Simulation summary

Formula  Space group  Theory  Maximum Pockels coefficient r_max [pm/V]  (n³r)_max [pm/V]  Maximum n³r/ε with ε along the applied field [pm/V]
Na3VOS3  Cmc21  r2SCAN  2.52  18.0  2.04
SnHPO3  Cc  r2SCAN and r2SCAN+rVV10  6.81  41.9  4.36
BaAgB3S6  Cc  r2SCAN  3.72  30.1  4.48
Mg(IO3)2  P21  r2SCAN  9.40  57.7  9.31
ordered WTe0.5Se1.5  P3m1  r2SCAN and r2SCAN+rVV10  2.44  43.3  6.32
ordered WSe1.5S0.5  P-6m2  r2SCAN and r2SCAN+rVV10  0.16  8.48  0.60
Na2MgGeO4  Pc  r2SCAN  1.20  5.03  0.85
RbHTeOF4  C2/c  r2SCAN  0.00  0.00  0.00